According to DFT-r2SCAN, MnFeRu₄Ga₂ intermetallic in P4/mmm has a number of 4s electrons per gallium atom in filled states of 1.1, a Ga 4s-band center vs. E_F (occupied states) of -7.37 eV, a number of 4p electrons per gallium atom in filled states of 2.3 and a Ga 4p-band center vs. E_F (occupied states) of -3.76 eV.
According to r2SCAN+rVV10, Y6CuTe5 in C2/m has a number of 5p electrons per tellurium atom in filled states of 4.6 and a Te 5p-band center vs. E_F (occupied states) of -4.17 eV.
According to r2SCAN+rVV10, thallium copper thorium telluride (TlCuThTe₃) in Cmcm has a number of 5f electrons per thorium atom in filled states of 0.6, a Th 5f-band center vs. VBM (occupied states) of -1.20 eV, a number of 5s electrons per tellurium atom in filled states of 1.7, a Te 5s-band center vs. VBM (occupied states) of -10.62 eV, a number of 5p electrons per tellurium atom in filled states of 4.4 and a Te 5p-band center vs. VBM (occupied states) of -2.16 eV.
According to DFT-r2SCAN, Rb₄Pb₉ intermetallic in P2₁/m has a number of 4p electrons per rubidium atom in filled states of 6.0, a Rb 4p-band center vs. VBM (occupied states) of -12.98 eV, a number of 6s electrons per lead atom in filled states of 1.7, a Pb 6s-band center vs. VBM (occupied states) of -8.23 eV, a number of 6p electrons per lead atom in filled states of 2.5 and a Pb 6p-band center vs. VBM (occupied states) of -2.07 eV.
At the DFT-r2SCAN level, Cr₂RhPt intermetallic in Pmm2 shows a number of 3d electrons per chromium atom in filled states of 4.9, a Cr 3d-band center vs. E_F (occupied states) of -2.09 eV, a number of 4d electrons per rhodium atom in filled states of 8.3, a Rh 4d-band center vs. E_F (occupied states) of -2.77 eV, a number of 5d electrons per platinum atom in filled states of 8.9 and a Pt 5d-band center vs. E_F (occupied states) of -4.14 eV.
According to DFT-r2SCAN, nickel antimony sulfide (NiSbS) in Pmn2₁ has a number of 3p electrons per sulfur atom in filled states of 4.6 and a S 3p-band center vs. E_F (occupied states) of -4.50 eV.
At the DFT-r2SCAN level, Na₅SiP₃ in P2₁/c shows a number of 3p electrons per silicon atom in filled states of 2.5, a number of 3p electrons per phosphorus atom in filled states of 4.4 and a P 3p-band center vs. VBM (occupied states) of -1.62 eV.
At the DFT-r2SCAN level, Ti₃VIr₂ intermetallic in P3̄m1 shows a number of 3d electrons per titanium atom in filled states of 2.9, a Ti 3d-band center vs. E_F (occupied states) of -2.43 eV, a number of 3d electrons per vanadium atom in filled states of 4.0, a V 3d-band center vs. E_F (occupied states) of -1.41 eV, a number of 5d electrons per iridium atom in filled states of 7.9 and an Ir 5d-band center vs. E_F (occupied states) of -3.83 eV.
According to r2SCAN+rVV10, C₁₄H₁₄ClNO₄ in P1̄ has a number of 2p electrons per carbon atom in filled states of 2.6, a C 2p-band center vs. VBM (occupied states) of -5.87 eV, a number of 1s electrons per hydrogen atom in filled states of 0.7, a H 1s-band center vs. VBM (occupied states) of -5.89 eV, a number of 2p electrons per oxygen atom in filled states of 4.3 and an O 2p-band center vs. VBM (occupied states) of -4.88 eV.
At the r2SCAN+U level, BaFe₂Nb₂(PO₄)₆ in R3 shows a number of 3p electrons per phosphorus atom in filled states of 1.0, a P 3p-band center vs. VBM (occupied states) of -5.18 eV, a number of 2p electrons per oxygen atom in filled states of 5.0 and an O 2p-band center vs. VBM (occupied states) of -2.99 eV.
At the r2SCAN+U level, zinc vanadium oxide (ZnVO₃) in Pnma shows a number of 3d electrons per zinc atom in filled states of 9.9, a Zn 3d-band center vs. VBM (occupied states) of -5.50 eV, a number of 3d electrons per vanadium atom in filled states of 2.9, a V 3d-band center vs. VBM (occupied states) of -3.46 eV, a number of 2p electrons per oxygen atom in filled states of 5.1 and an O 2p-band center vs. VBM (occupied states) of -3.77 eV.
At the DFT-r2SCAN level, B2 YMg in Pm3̄m shows a number of 4d electrons per yttrium atom in filled states of 2.4 and an Y 4d-band center vs. E_F (occupied states) of -1.06 eV.
According to DFT-r2SCAN, yttrium platinum oxide (YPt₂O₆) in P3̄1m has a number of 4d electrons per yttrium atom in filled states of 1.1, an Y 4d-band center vs. E_F (occupied states) of -3.73 eV, a number of 5d electrons per platinum atom in filled states of 7.5, a Pt 5d-band center vs. E_F (occupied states) of -4.10 eV, a number of 2p electrons per oxygen atom in filled states of 4.8 and an O 2p-band center vs. E_F (occupied states) of -3.56 eV.
According to DFT-r2SCAN, BaCa₇Mg₅ intermetallic in Imm2 has a number of 5p electrons per barium atom in filled states of 6.0 and a Ba 5p-band center vs. E_F (occupied states) of -14.43 eV.
At the DFT-r2SCAN level, Ba₂MgPt₄Ga₃ intermetallic in P4̄m2 shows a number of 5p electrons per barium atom in filled states of 5.9, a Ba 5p-band center vs. E_F (occupied states) of -13.40 eV, a number of 5d electrons per platinum atom in filled states of 9.2, a Pt 5d-band center vs. E_F (occupied states) of -3.29 eV, a number of 4s electrons per gallium atom in filled states of 1.4 and a Ga 4s-band center vs. E_F (occupied states) of -6.54 eV.
According to r2SCAN+rVV10, C9H15NO3 in P21 has a number of 2p electrons per nitrogen atom in filled states of 3.6 and a N 2p-band center vs. VBM (occupied states) of -3.07 eV.
At the DFT-r2SCAN level, Ca₄Rh₂Ag intermetallic in I4/mmm shows a number of 4d electrons per rhodium atom in filled states of 9.0, a Rh 4d-band center vs. E_F (occupied states) of -1.56 eV, a number of 4d electrons per silver atom in filled states of 9.9 and an Ag 4d-band center vs. E_F (occupied states) of -5.39 eV.
According to DFT-r2SCAN, TaVW₄ intermetallic in P4/mmm has a number of 5d electrons per tantalum atom in filled states of 4.0, a Ta 5d-band center vs. E_F (occupied states) of -2.41 eV, a number of 3d electrons per vanadium atom in filled states of 3.9, a V 3d-band center vs. E_F (occupied states) of -1.64 eV, a number of 5d electrons per tungsten atom in filled states of 5.0 and a W 5d-band center vs. E_F (occupied states) of -2.44 eV.
At the r2SCAN+U level, Co₃W(PO₄)₆ in P1 shows a number of 3d electrons per cobalt atom in filled states of 6.7, a Co 3d-band center vs. E_F (occupied states) of -5.01 eV, a number of 5d electrons per tungsten atom in filled states of 3.0, a W 5d-band center vs. E_F (occupied states) of -5.73 eV, a number of 3p electrons per phosphorus atom in filled states of 1.0 and a P 3p-band center vs. E_F (occupied states) of -5.22 eV.
At the r2SCAN+rVV10 level, C₁₅H₁₁Cl₂NO₂ in P1̄ shows a number of 2p electrons per carbon atom in filled states of 2.7, a C 2p-band center vs. VBM (occupied states) of -5.10 eV, a number of 1s electrons per hydrogen atom in filled states of 0.7, a H 1s-band center vs. VBM (occupied states) of -6.03 eV, a number of 2p electrons per oxygen atom in filled states of 4.6 and an O 2p-band center vs. VBM (occupied states) of -3.46 eV.
At the DFT-r2SCAN level, cerium nickel rhodium silicide (CeNiRhSi₂) in P4/nmm shows a number of 5d electrons per cerium atom in filled states of 2.5, a Ce 5d-band center vs. E_F (occupied states) of -2.96 eV, a number of 4f electrons per cerium atom in filled states of 1.1, a Ce 4f-band center vs. E_F (occupied states) of -0.63 eV, a number of 3d electrons per nickel atom in filled states of 8.8 and a Ni 3d-band center vs. E_F (occupied states) of -2.50 eV.
According to DFT-r2SCAN, SrIrIn₃Ga intermetallic in Pmma has a number of 5d electrons per iridium atom in filled states of 8.1, an Ir 5d-band center vs. E_F (occupied states) of -2.76 eV, a number of 5s electrons per indium atom in filled states of 1.2, an In 5s-band center vs. E_F (occupied states) of -5.52 eV, a number of 5p electrons per indium atom in filled states of 2.2 and an In 5p-band center vs. E_F (occupied states) of -2.83 eV.
At the DFT-r2SCAN level, LaIr₂Al₃ intermetallic in P6/mmm shows a number of 3p electrons per aluminum atom in filled states of 2.1 and an Al 3p-band center vs. E_F (occupied states) of -3.97 eV.
According to DFT-r2SCAN, La₅Sc₄ intermetallic in I4/mmm has a number of 5d electrons per lanthanum atom in filled states of 2.5, a La 5d-band center vs. E_F (occupied states) of -0.96 eV, a number of 4f electrons per lanthanum atom in filled states of 0.1, a La 4f-band center vs. E_F (occupied states) of -0.55 eV, a number of 3d electrons per scandium atom in filled states of 1.6 and a Sc 3d-band center vs. E_F (occupied states) of -0.76 eV.
According to r2SCAN+U, manganese oxide (Mn₇O₁₂) in Im3̄ has a number of 3d electrons per manganese atom in filled states of 4.8, a Mn 3d-band center vs. E_F (occupied states) of -4.78 eV, a number of 2p electrons per oxygen atom in filled states of 5.0 and an O 2p-band center vs. E_F (occupied states) of -4.17 eV.
According to r2SCAN+rVV10, C9H5CrNO4 in P21/c has a number of 2p electrons per nitrogen atom in filled states of 3.5, a N 2p-band center vs. VBM (occupied states) of -5.46 eV, a number of 1s electrons per hydrogen atom in filled states of 0.7, a H 1s-band center vs. VBM (occupied states) of -6.65 eV, a number of 3d electrons per chromium atom in filled states of 5.1 and a Cr 3d-band center vs. VBM (occupied states) of -1.80 eV.
According to DFT-r2SCAN, CaLaIn₂ intermetallic in I4/mmm has a number of 5p electrons per indium atom in filled states of 2.4 and an In 5p-band center vs. E_F (occupied states) of -1.63 eV.
At the DFT-r2SCAN level, EuHfGe₂O₇ in C2 shows a number of 5d electrons per europium atom in filled states of 0.8, a Eu 5d-band center vs. E_F (occupied states) of -6.79 eV, a Eu 4f-band center vs. E_F (occupied states) of -0.11 eV, a number of 5d electrons per hafnium atom in filled states of 1.6 and a Hf 5d-band center vs. E_F (occupied states) of -7.49 eV.
At the r2SCAN+rVV10 level, BaPdBi₃ intermetallic in Pmn2₁ shows a number of 5p electrons per barium atom in filled states of 6.0, a Ba 5p-band center vs. E_F (occupied states) of -14.02 eV, a number of 4d electrons per palladium atom in filled states of 9.4, a Pd 4d-band center vs. E_F (occupied states) of -3.31 eV, a number of 6s electrons per bismuth atom in filled states of 1.9 and a Bi 6s-band center vs. E_F (occupied states) of -10.99 eV.
According to DFT-r2SCAN, potassium sodium copper fluoride (K₃NaCu₂F₉) in P3̄m1 has a number of 3p electrons per potassium atom in filled states of 6.0, a K 3p-band center vs. VBM (occupied states) of -11.46 eV, a number of 3d electrons per copper atom in filled states of 8.9, a Cu 3d-band center vs. VBM (occupied states) of -3.40 eV, a number of 2p electrons per fluorine atom in filled states of 5.7 and a F 2p-band center vs. VBM (occupied states) of -3.42 eV.
At the DFT-r2SCAN level, CuSb3(PO4)6 in R3 shows a number of 3p electrons per phosphorus atom in filled states of 1.1, a P 3p-band center vs. VBM (occupied states) of -5.36 eV, a number of 2p electrons per oxygen atom in filled states of 5.0 and an O 2p-band center vs. VBM (occupied states) of -3.03 eV.
At the DFT-r2SCAN level, BaCaLaBiO₆ in P4₂/nnm shows a number of 6s electrons per bismuth atom in filled states of 0.9, a Bi 6s-band center vs. VBM (occupied states) of -8.02 eV, a number of 6p electrons per bismuth atom in filled states of 1.1, a Bi 6p-band center vs. VBM (occupied states) of -3.42 eV, a number of 2p electrons per oxygen atom in filled states of 5.1 and an O 2p-band center vs. VBM (occupied states) of -1.33 eV.